Formula	Space group	Functional	Remark	Net moment per formula unit [μB]
hexagonal WTc$_3$C$_2$	P6$_3$/mmc, #194	DFT-r2SCAN	-	0.00
cubic NbMnFeGa	F-43m, #216	DFT-r2SCAN	-	5.0
KLa2FeO6	R-3	DFT-PBEsol	another spin order may be lower	3.0
monoclinic K$_2$ZrSb$_2$Se$_6$	C2/m, #12	r²SCAN+rVV10	-	0.00
orthorhombic Cr$_2$VO$_4$(AsO$_4$)	Amm2, #38	DFT-r2SCAN	-	0.00
orthorhombic CuCo$_2$VS$_4$	Cmm2, #35	DFT-r2SCAN	-	0.00
cubic Cs$_3$FeF$_6$	Fm-3m, #225	DFT-r2SCAN	other calculations of this phase find no net moment	5.0
LuVO3	Pnma	DFT-PBEsol	-	2.0